crystal & space group & system & theory & remark & result \\
\hline
InTeSe3 & P21/m, #11 & electrons & HSE06 + SOC & - & 900 K Seebeck coefficient when doped to 1e+18 carriers per cubic centimeter 13 μV K⁻¹; 900 K Seebeck coefficient when doped to 1e+19 carriers per cubic centimeter 12 μV K⁻¹; 900 K Seebeck coefficient when doped to 1e+20 carriers per cubic centimeter 9 μV K⁻¹; 900 K Seebeck coefficient when doped to 1e+21 carriers per cubic centimeter -10 μV K⁻¹ \\
GaCd2CuS4 & Cm, #8 & electrons & r2SCAN + SOC & The undoped crystal's own electrons and holes change the coefficient by 10 μV/K or more up to 10¹⁸ per cm³ at 600 K and up to 10¹⁹ at 900 K, and the second set's often at heavier doping and lower temperature too. Those values hang on the gap, and on giving electrons and holes the same relaxation time. r2SCAN usually makes a gap too narrow. HSE06 gives these bands a gap of 1.13 eV & 900 K Seebeck coefficient when doped to 1e+18 carriers per cubic centimeter -133 μV K⁻¹; 900 K Seebeck coefficient when doped to 1e+19 carriers per cubic centimeter -153 μV K⁻¹; 900 K Seebeck coefficient when doped to 1e+20 carriers per cubic centimeter -99 μV K⁻¹ \\
CuC3N3H4Br & P-1, #2 & electrons & HSE06 + SOC & - & 900 K Seebeck coefficient when doped to 1e+18 carriers per cubic centimeter -787 μV K⁻¹; 900 K Seebeck coefficient when doped to 1e+19 carriers per cubic centimeter -589 μV K⁻¹; 900 K Seebeck coefficient when doped to 1e+20 carriers per cubic centimeter -390 μV K⁻¹; 900 K Seebeck coefficient when doped to 1e+21 carriers per cubic centimeter -191 μV K⁻¹ \\
TaN & I41md & electrons & HSE06 + SOC & - & 900 K Seebeck coefficient when doped to 1e+18 carriers per cubic centimeter -249 μV K⁻¹; 900 K Seebeck coefficient when doped to 1e+19 carriers per cubic centimeter -498 μV K⁻¹; 900 K Seebeck coefficient when doped to 1e+20 carriers per cubic centimeter -317 μV K⁻¹; 900 K Seebeck coefficient when doped to 1e+21 carriers per cubic centimeter -161 μV K⁻¹ \\
double perovskite HoNaCs2Cl6 & - & holes & HSE06 & - & 900 K Seebeck coefficient when doped to 1e+18 carriers per cubic centimeter 838 μV K⁻¹; 900 K Seebeck coefficient when doped to 1e+19 carriers per cubic centimeter 640 μV K⁻¹; 900 K Seebeck coefficient when doped to 1e+20 carriers per cubic centimeter 441 μV K⁻¹; 900 K Seebeck coefficient when doped to 1e+21 carriers per cubic centimeter 244 μV K⁻¹ \\
CdZnSe2 & Cm & holes & HSE06 + SOC & - & 900 K Seebeck coefficient when doped to 1e+18 carriers per cubic centimeter 664 μV K⁻¹; 900 K Seebeck coefficient when doped to 1e+19 carriers per cubic centimeter 467 μV K⁻¹; 900 K Seebeck coefficient when doped to 1e+20 carriers per cubic centimeter 276 μV K⁻¹; 900 K Seebeck coefficient when doped to 1e+21 carriers per cubic centimeter 120 μV K⁻¹ \\
Ti5BaO11 & P21/c, #14 & holes & HSE06 & - & 900 K Seebeck coefficient when doped to 1e+18 carriers per cubic centimeter 779 μV K⁻¹; 900 K Seebeck coefficient when doped to 1e+19 carriers per cubic centimeter 581 μV K⁻¹; 900 K Seebeck coefficient when doped to 1e+20 carriers per cubic centimeter 383 μV K⁻¹; 900 K Seebeck coefficient when doped to 1e+21 carriers per cubic centimeter 189 μV K⁻¹ \\